Calculated properties

Formula  Symmetry  Method  Result
Co2 Sn1 Ti1  P4/mmm, No. 123  r2SCAN  volume of the conventional unit cell (4 atoms) 57.40 Å³
vacancy-ordered double perovskite cesium tellurium chloride  -  PBEsol  volume of the conventional unit cell (Z = 4) 1117 Å³
CaO2  Pna21  PBEsol  volume of the conventional unit cell 147.3 Å³; number of atoms in the cell 12
Ir3 La1  R-3m, No. 166  MACE-MPA-0 (machine-learned potential)  volume of the conventional unit cell (hexagonal axes, Z = 9) 681.9 Å³